DFT results

monoclinic Sn$_3$SiO$_8$ (C2/m, no. 12) was studied in DFT (r2SCAN), where its cell volume V equals 262.4 Å³ and its number of atoms in the cell equals 24.
Within r2SCAN+D4, orthorhombic vanadium(V) oxyfluoride (Pmm2, no. 25) is found to have a unit cell volume (Z = 1) of 99.05 Å³ and a volume per atom of 19.81 Å³.
tetragonal K$_2$MgCdAs$_2$ (P$\bar{4}$m2, no. 115) was studied in DFT-PBEsol, where its volume of the conventional unit cell equals 159.0 Å³, its number of formula units Z equals 1 and its volume per atom equals 26.50 Å³.
tetragonal HfTiPd$_4$Pt$_2$ (I4/mmm, no. 139) was studied in DFT (r2SCAN), where its unit cell volume equals 246.1 Å³ and its number of formula units Z equals 2.
Within r2SCANh, orthorhombic GeSiSbP$_3$ (Pnma, no. 62) is found to have a conventional cell volume of 574.1 Å³ and a number of formula units Z of 4.
Within r2SCAN+U, orthorhombic RbFePaO$_4$ (Imma, no. 74) is found to have a unit cell volume (Z = 4) of 466.5 Å³.
Within r2SCAN+U, orthorhombic Mg$_3$VO$_4$ (Cmmm, no. 65) is found to have a cell volume V (Z = 2) of 152.2 Å³.
Within DFT (r2SCAN), CuAl4MnSe8 (R3m) is found to have a cell volume V (hexagonal axes) of 882.8 Å³ and a number of atoms in the cell of 42.
Within DFT (r2SCAN), VTa4 (R-3m) is found to have a cell volume V (hexagonal axes, Z = 3) of 257.4 Å³ and a volume per atom of 17.16 Å³.
orthorhombic Ag$_3$GaSnO$_5$ (Cmc2$_1$, no. 36) was studied in r2SCAN+rVV10, where its conventional cell volume (80 atoms) equals 1062 Å³.
ZrNiSi (P-62m) was studied in DFT (r2SCAN), where its conventional cell volume equals 133.9 Å³, its number of atoms in the cell equals 9 and its volume per atom equals 14.88 Å³.
cubic Mg$_6$In$_2$N (Fm$\bar{3}$m, no. 225) was studied in PET-OMAD-S (machine-learned potential), where its cell volume V equals 686.9 Å³ and its number of atoms in the cell equals 36.
orthorhombic SmInS$_3$ (Pmc2$_1$, no. 26) was studied in r2SCAN+rVV10, where its cell volume V equals 230.3 Å³ and its number of formula units Z equals 2.
cubic VMoMnGe (F$\bar{4}$3m, no. 216) was studied in DFT-PBEsol (remark: not the ground state), where its cell volume V (16 atoms) equals 209.2 Å³.
monoclinic RbBiO$_2$ (C2/c, no. 15) was studied in DFT (r2SCAN), where its conventional cell volume equals 342.1 Å³ and its number of formula units Z equals 4.
Within PET-OMat-S (machine-learned potential), cubic LAO (Pm$\bar{3}$m, no. 221) is found to have a unit-cell volume of 55.31 Å³ and a number of formula units Z of 1.
Within DFT-PBEsol, Ca3MgZn2N2As2 (Pm) is found to have a cell volume V (10 atoms) of 180.4 Å³.
cubic Gd$_6$Zn$_{23}$ (Fm$\bar{3}$m, no. 225) was studied in DFT-PBEsol, where its unit-cell volume (Z = 4) equals 1964 Å³.
Within hybrid DFT (HSE06), triclinic MnNbVO$_6$ (P1, no. 1) is found to have a unit cell volume of 130.9 Å³, a number of atoms in the cell of 9 and a volume per atom of 14.55 Å³.
Within DFT-PBEsol, rhombohedral Pb$_3$HgSnS$_5$ (R3m, no. 160) is found to have a unit cell volume (hexagonal axes, Z = 3) of 723.5 Å³.
Within r2SCAN+rVV10, tetragonal BiPtI (P4$_2$/mmc, no. 131) is found to have a volume of the unit cell of 370.6 Å³, a number of formula units Z of 4 and a volume per atom of 30.88 Å³.
monoclinic Pb$_6$S$_5$Se (C2/m, no. 12) was studied in DFT-PBEsol, where its volume of the unit cell (Z = 2) equals 625.5 Å³ and its volume per atom equals 26.06 Å³.
Within r2SCAN+rVV10, trigonal Ag$_3$PtSbTe$_4$ (P$\bar{3}$m1, no. 164) is found to have a cell volume V (54 atoms) of 1365 Å³.
β-AlCo was studied in EAM (force field), where its unit cell volume equals 26.15 Å³ and its number of formula units Z equals 1.
Within r2SCAN+rVV10, orthorhombic barium imide (Pnma, no. 62) is found to have a cell volume V of 204.1 Å³ and a number of formula units Z of 4.
Y2MnFeO6 (Fm-3m) was studied in DFT-PBE, where its unit cell volume equals 443.3 Å³, its number of formula units Z equals 4 and its volume per atom equals 11.08 Å³.
cubic TaRu$_3$ (Pm$\bar{3}$m, no. 221) was studied in DFT (r2SCAN), where its cell volume (Z = 1) equals 58.04 Å³.
monoclinic Li$_2$HfWN$_4$ (Pc, no. 7) was studied in DFT (r2SCAN), where its unit cell volume (Z = 2) equals 193.4 Å³.
Within EAM (force field), Ti2Ag5 (R-3m) is found to have a conventional cell volume (hexagonal axes) of 365.6 Å³, a number of formula units Z of 3 and a volume per atom of 17.41 Å³.
V2Co3Pt (Cmmm) was studied in DFT (r2SCAN), where its unit cell volume (12 atoms) equals 141.6 Å³ and its volume per atom equals 11.80 Å³.
Within PET-OMat-S (machine-learned potential), tetragonal Hf$_4$Ti$_2$SiGeO$_{16}$ (P$\bar{4}$m2, no. 115) is found to have a unit cell volume of 284.9 Å³, a number of formula units Z of 1 and a volume per atom of 11.87 Å³.
Ti3Mo3Al2C4 (P3m1) was studied in PET-OMat-S (machine-learned potential), where its conventional cell volume (12 atoms) equals 150.2 Å³.